Calculated properties

| Crystal | Space group | Method | Remark | Result |
|---|---|---|---|---|
| Fe2PtNi | Pmm2, #25 | PBEsol | another spin order may be lower | total magnetic moment 6.31 μB per formula unit |
| Os2Ir3Ga2Al7 | P-4n2, #118 | r²SCAN | - | total magnetic moment per formula unit 0.00 μB |
| MnSe2 | Pa-3, #205 | r²SCAN | other calculations of this phase find no net moment | magnetic moment 2.87 μB per formula unit |
| KDySiO4 | Pnma, #62 | r²SCAN | 4f moments left out | total magnetic moment per formula unit 0.00 μB |
| GaRuF6 | R-3, #148 | r²SCAN | - | magnetic moment 1.00 μB per formula unit |
| Ta15C14 | Immm, #71 | r²SCAN | - | total spin moment per formula unit 0.00 μB |
| BaCaCl4F16 | P422, #89 | r2SCAN+rVV10 | - | magnetic moment 0.00 μB/formula unit |
| Ba2Sn3O8 | C2/m, #12 | r2SCAN+U | - | total spin moment 0.00 μB per formula unit |